DFT results

Crystal	Space group	Method	⟨ε_2^inter⟩ (800–2500 nm)
Ta2Ge	#140	r2SCAN	32
Pd2Cu2Ag2Au	#12	r2SCAN	27
Ti4IrC2	#63	r2SCAN	44
ErCoC2	#38	r2SCAN	16
HfZrBi	#62	r2SCAN	32
YScZr2As4	#10	r2SCAN	8.1
ScFePt2	#123	r2SCAN	32
TiTaRh	#12	r2SCAN	39
Ti5Si2Sb2	#64	r2SCAN	39
W4Mo5Cr	#123	r2SCAN	25
Zr3InS	#12	r2SCAN	30
Ni6Cu5As	#71	r2SCAN	41
Ca2Ga3Al5	Ibam	r2SCAN	27
L10 MnGa	#123	r2SCAN	36
LaCu2SiP	#107	r2SCAN	19
Y8Sb3Te4S	R-3m	r2SCAN+rVV10	14
Sc4Sb2AsS	#10	r2SCAN	9.1
Ti4V2Si3C3	#15	r2SCAN	29
La2MgRu2	#15	r2SCAN	33
YPd14Au	P4/mmm	r2SCAN	51
Sr2PtSn3	#69	r2SCAN	18
Ti3Ni2Rh2	#12	r2SCAN	46
Ta3VRu2	#123	r2SCAN	45
MgAu4In	#65	r2SCAN	32